## Sc1 Ti1 Zr1 in P$\bar{6}$m2
r2SCAN results
absolute value of the nuclear quadrupole coupling constant of zirconium: 24.2 MHz
max. NQR freq. (Zr): 7.26 MHz
titanium electric field gradient (V$_{zz}$): -2.79 ×10²¹ V/m²
asymmetry parameter of the electric field gradient at Ti: 0.00
absolute value of the nuclear quadrupole coupling constant of titanium: 16.6 MHz
max. NQR freq. (Ti): 3.57 MHz

## Al2 Mg2 S3 Te2 in P$\bar{3}$m1
r2SCAN+rVV10 and r2SCAN results
most intense Raman peak: 68 cm⁻¹
percent area of the most intense Raman band: 48
Raman scattering efficiency of the most intense mode: 1300 ×10⁻⁹ per cm per sr
total Raman scattering efficiency: 2700 ×10⁻⁹ per cm per sr
average high-frequency dielectric constant ε$_{∞}$: 5.61

## As1 P1 Sr3 in P2$_{1}$/c
r2SCAN+rVV10 results
computed E$_{gap}$: 0.91 eV

## Ag1 Ga5 S4 Se4 in P$\bar{4}$2m
r2SCAN results
computed E$_{gap}$: 0.94 eV

## C15b Laves phase MgCu$_{4}$Sn
r2SCAN results
cell volume per atom: 14.2 A^3/atom

## Br1 Cl4 Li1 in P$\bar{1}$
r2SCAN+rVV10 results
enthalpy of formation: -0.76 eV atom⁻¹

## Cl2 Cu1 N4 S4 in Pnma
r2SCAN+rVV10 results
electron band mass: 19.00 mₑ

## Mn6 Na1 O24 P7 in P2$_{1}$/m
r2SCAN+U results
sodium electric field gradient (V$_{zz}$): 0.69 ×10²¹ V/m²
asymmetry parameter of the electric field gradient at Na: 0.71
absolute value of the nuclear quadrupole coupling constant of sodium: 1.74 MHz
max. NQR freq. (Na): 0.943 MHz

## FeSi-type RuGe, -3% [001] uniaxial strain
r2SCAN results
minimum optical phonon frequency ω$_{min}$ at the Γ point (imaginary modes negative): 115.3 cm⁻¹

## C$_{6}$H$_{11}$N$_{15}$O$_{6}$ in P$\bar{1}$
r2SCAN+rVV10 results
average Bader volume of C: 6.3 Å^3
average Bader volume of H: 3.3 Å^3
average Bader volume of O: 16.3 Å^3
average Bader volume of N: 12.3 Å^3

## Br1 Cu1 O2 Sr2 in R$\bar{3}$m, Sr monovacancy (V$_\text{Sr}$), under the most favorable growth conditions for the defect
r2SCAN with HSE06 band edges results
defect formation energy at the valence band maximum (q = 0): 2.95 eV
defect formation energy at the valence band maximum (q = -1): 4.38 eV
defect formation energy at the valence band maximum (q = -2): 6.35 eV

## FeGaTeO6 in P-31c
HSE06 results
computed E$_{gap}$: 3.48 eV

## F6 Fe1 Mg1 in P$\bar{1}$
r2SCAN+U and HSE06 results
low-frequency dielectric constant: 6.4

## Ac1 F1 S1 in P4/nmm
r2SCAN results
fluorine electric field gradient (V$_{zz}$): 0.46 ×10²¹ V/m²
asymmetry parameter of the electric field gradient at F: 0.00

## Br6 K2 Pb1 Tl1 in P2$_{1}$/c
r2SCAN+rVV10 results
ħω_p: 1.57 eV
RMS Fermi velocity: 2.73 ×10⁵ m/s
ρ$_{0λ}$ product: 57.8 ×10⁻¹⁶ Ω m²
plasma frequency along the direction where it is lowest: 1.53 eV
largest principal value of ω$_{p}$: 1.61 eV
resistivity–mean free path product along the best axis: 54.1 ×10⁻¹⁶ Ω m²

## bixbyite In$_{2}$O$_{3}$ in Ia$\bar{3}$, C–Ge defect pair (C$_\text{O}$–Ge$_\text{In}$)
r2SCAN results
metastable (4+/3+) charge transition level above the VBM: 0.50 eV

## Ir3CuGa4 in I4/mmm
r2SCAN results
C$_{abs}$/V of a small sphere in water (400–700 nm): 14 μm²/μm³
C$_{abs}$/V of a small sphere in water (700–1350 nm): 4.5 μm²/μm³

## In4 S3 Se1 in Pmn2$_{1}$
r2SCAN and r2SCAN+rVV10 results
electronic contribution to the dielectric constant: 6.54
ionic permittivity: 5.11
refractive index: 2.56
refractive index anisotropy (Δn): 0.132
reflectance in the transparent region below the gap: 0.192
α$_{el}$: 37.4 Å³ per formula unit

## S4 Se1 Sn4 Te3 in P3m1
HSE06+D3(BJ) results
computed E$_{gap}$: 0.00 eV

## La12Fe6Ga in Im-3
r2SCAN results
number of interstitial electrons per formula unit: 0.34

## C$_{16}$H$_{14}$MnN$_{8}$ in P2$_{1}$/c
r2SCAN+rVV10 results
Pugh's ratio B/G: 3.24
longitudinal acoustic velocity: 3.14 km s⁻¹
shear wave velocity: 1.47 km s⁻¹
average elastic wave velocity v$_{m}$: 1.65 km s⁻¹
θ$_{Debye}$: 224 K
minimum lattice thermal conductivity κ$_{min}$: 0.70 W/(m·K)

## Ac1 H6 Ru1 Tl1 in P3m1
HSE06 results
computed E$_{gap}$: 2.56 eV

## K1 Mn3 O6 in C2/m
PBEsol+DMFT results
computed E$_{gap}$: 0.00 eV

## Co3 Nb1 P2 in Ama2
r2SCAN+rVV10 results
cell volume per atom: 11.7 A^3/atom